Computed values

r²SCAN+rVV10 predicts that C28H30N4O4 in P-1, #2 has a calculated band gap of 2.78 eV.